Simulation summary

formula, space group, system, functional, median free path (heat carriers) [nm], median speed (heat carriers) [km/s], median lifetime (heat carriers) [ps]
CuInGeS4, I-4, at 300 K, r²SCAN, 110, 2.3, 39
Cr2Te2BrCl, "Pmm2, orthorhombic", absolute temperature 300 K, r2SCAN+rVV10, 42, 1.9, 19
Zr3Sr2O8, "C2/m, monoclinic", absolute temperature 600 K, r²SCAN, 23, 3.0, 7.0
PbFCl-type barium fluoride bromide, -, absolute temperature 300 K, r2SCAN+rVV10, 13, 1.7, 7.7
double perovskite ScSr2SbO6, "P21/c, monoclinic", absolute temperature 300 K, r²SCAN, 18, 3.1, 5.4
GeIrS, "P21/c, monoclinic", absolute temperature 300 K, r²SCAN, 120, 2.8, 40
ScVO4 (scandium vanadate), "Cmcm, orthorhombic", absolute temperature 300 K, r²SCAN, 31, 3.4, 8.5
Y4N2SeS2, C2/m, at 600 K, r²SCAN, 22, 2.9, 6.9